Simulation summary

H-type lanthanum pyrosilicate [P-1, No. 2], +0.8% uniaxial strain along [010]; DFT (PBEsol); minimum optical phonon frequency ω_min at the Γ point (imaginary modes negative) 46.36 cm⁻¹; one-third of the trace of the high-frequency dielectric tensor 3.748; long-wavelength index of refraction (isotropic average) 1.936; vs expt.: unstrained La2Si2O7 (phase not stated): refractive index = 1.762 (at 589 nm, greatest principal value)
Sn5GeSi3C [Cm, No. 8], at 1.5 GPa; PET-MAD-S 1.6 (machine-learned potential); minimum optical phonon frequency ω_min at the Γ point (imaginary modes negative) 50.61 cm⁻¹
monoclinic strontium monoaluminate; DFT (PBEsol); minimum optical phonon frequency ω_min at the Γ point (imaginary modes negative) 69.74 cm⁻¹; one-third of the trace of the high-frequency dielectric tensor 2.959; long-wavelength index of refraction (isotropic average) 1.720; vs expt.: refractive index = 1.649 (at 589 nm, least principal value)
MoTa2NbC4 [Pmmm, No. 47]; DFT (PBEsol); minimum optical phonon frequency ω_min at the Γ point (imaginary modes negative) 95.33 cm⁻¹
ordered In0.25Ga0.5Al0.25Sb [C2/m, No. 12]; DFT (PBEsol); minimum optical phonon frequency ω_min at the Γ point (imaginary modes negative) 46.14 cm⁻¹
Cs2TiF4Cl2 [C2/m, No. 12]; HISS; minimum optical phonon frequency ω_min at the Γ point (imaginary modes negative) 40.85 cm⁻¹
ilmenite-type ZnTiO3 [R-3]; r2SCAN meta-GGA; minimum optical phonon frequency ω_min at the Γ point (imaginary modes negative) 138.1 cm⁻¹; average κL at room temperature 6.480 W/m-K; κL (⊥ c, 300 K) 6.842 W/m-K; c-axis lattice thermal conductivity at room temperature 5.757 W/m-K; κl,avg (300 K, no isotope scattering) 6.538 W/m-K
La2YLuO6 [P21/c, No. 14]; r2SCAN meta-GGA; minimum optical phonon frequency ω_min at the Γ point (imaginary modes negative) 72.82 cm⁻¹; one-third of the trace of the high-frequency dielectric tensor 4.303; long-wavelength index of refraction (isotropic average) 2.074
CaMgAgY [F-43m, No. 216]; HSE06 hybrid DFT; minimum optical phonon frequency ω_min at the Γ point (imaginary modes negative) 69.54 cm⁻¹
Ta2NbWO6 [R3, No. 146]; DFT (PBEsol); minimum optical phonon frequency ω_min at the Γ point (imaginary modes negative) 115.7 cm⁻¹
argon (Ar) [Pm-3n, No. 223], at 3 GPa; rVV10 (remark: doubtful: two programs disagree under rVV10); minimum optical phonon frequency ω_min at the Γ point (imaginary modes negative) 45.25 cm⁻¹
RbKAuBi [P21/m, No. 11]; r2SCAN meta-GGA; minimum optical phonon frequency ω_min at the Γ point (imaginary modes negative) 29.41 cm⁻¹